ThBr2Cl2 [C2/m] by HSE06 hybrid DFT => theoretical band-gap energy 4.8 eV
KLaO2 [P63/mmc] by r2SCAN meta-GGA => theoretical band-gap energy 3.5 eV
AgPdSn2 [P-3m1, No. 164], cell parameters taken from PdNiSn2 by optB86b-vdW => theoretical band-gap energy 0.0 eV
Br2GeLa2 [R-3m, No. 166], ultrathin sheet, number of layers: 3 by PBE0@PBE => theoretical band-gap energy 1.4 eV
BeO3Si [Cc, No. 9] by r2SCAN meta-GGA => theoretical band-gap energy 6.3 eV
HKMnO [Cmce, No. 64] by r2SCAN+rVV10 => theoretical band-gap energy 1.8 eV
Bi3Mg4Na4Sb [P4mm, No. 99] by HSE06 hybrid DFT => theoretical band-gap energy 1.0 eV
Cl3Sn [C2, No. 5] by r2SCAN meta-GGA => theoretical band-gap energy 2.5 eV
MgB2O4 [P21/c] by HSE06 hybrid DFT => theoretical band-gap energy 6.5 eV
c-BN by PBEsol+D3(BJ) => theoretical band-gap energy 4.3 eV; vs observed: band gap 6.1 eV (cubic)
BiSbSeTe2 [C2/m], sheet, 1 layer by PBE+D3(BJ) => theoretical band-gap energy 0.8 eV
CoH6La [R-3m, No. 166] by HSE06 hybrid DFT => theoretical band-gap energy 3.2 eV
K2BaPtSe5 [P21/m] by HSE06 hybrid DFT => theoretical band-gap energy 1.8 eV
AcI3 [P63/m, No. 176] by GGA-PBEsol => theoretical band-gap energy 2.8 eV
rock-salt CdS [Fm-3m] by PBE+D3(BJ) => theoretical band-gap energy 0.2 eV; vs observed: CdS (hexagonal (greenockite)): band gap 2.42 eV (direct)
CoGe6Y2 [Amm2, No. 38] by r2SCAN meta-GGA => theoretical band-gap energy 0.0 eV